compound & space group & theory & remark & result \\
\hline
La3Mo14O30 & P-1 & DFT-r2SCAN & - & volume of the unit cell (47 atoms) 524.1 Å³ \\
Hf$_{2}$VW$_{3}$ & P4/mmm, No. 123 & DFT-HSE06 & - & volume of the unit cell (6 atoms) 102.7 Å³ \\
BaMo(PO$_{4}$)$_{2}$ & C2/m, No. 12 & DFT-HSE06 & - & volume of the unit cell (Z = 2) 344.2 Å³ \\
Hf7MoO16 & P1 & r²SCAN0 & - & volume of the unit cell 271.2 Å³; number of atoms in the cell 24; volume per atom 11.30 Å³ \\
Ag$_{3}$BO$_{3}$ & R$\bar{3}$c, No. 167 & DFT-PBE & - & volume of the unit cell (hexagonal axes, Z = 12) 1208 Å³ \\
Ti$_{3}$B$_{4}$C & R$\bar{3}$m, No. 166 & DFT-r2SCAN & - & volume of the unit cell (hexagonal axes) 214.3 Å³; number of formula units Z 3 \\
In$_{3}$S & Imm2, No. 44 & DFT-HSE06 & doubtful: it relaxed to a cell whose proportions differ from the given one's by over 8% & volume of the unit cell (8 atoms) 214.8 Å³ \\
TaTiV$_{2}$Si$_{8}$ & C222, No. 21 & DFT-PBEsol & - & volume of the unit cell (24 atoms) 318.4 Å³ \\